r²SCAN gives Mg3Ge2 (P43212) a field gradient Vzz (Ge) of 7.34 ×10²¹ V/m², a field gradient's asymmetry (Ge) of 0.22, a quadrupole coupling size (Ge) of 34.8 MHz and a highest NQR line (Ge) of 5.77 MHz. r2SCAN+rVV10 gives Ga2NaKI4 (P2/m) a field gradient Vzz (K) of -0.23 ×10²¹ V/m², a field gradient's asymmetry (K) of 0.82, a quadrupole coupling size (K) of 0.334 MHz, a highest NQR line (K) of 0.185 MHz, a field gradient Vzz (Na) of 0.076 ×10²¹ V/m² and a field gradient's asymmetry (Na) of 0.98. r2SCAN+rVV10 gives C12H17Cl2NO4 (P-1) a field gradient Vzz (N) of -2.59 ×10²¹ V/m², a field gradient's asymmetry (N) of 0.13, a quadrupole coupling size (N) of 1.28 MHz and a highest NQR line (N) of 1.00 MHz. r²SCAN predicts that ZrAcAsO2 (Cmcm) has a field gradient Vzz (As) of -10.4 ×10²¹ V/m², a quadrupole coupling size (As) of 78.1 MHz, a highest NQR line (As) of 39.1 MHz, a field gradient Vzz (O) of -1.86 ×10²¹ V/m² and a field gradient's asymmetry (O) of 0.28.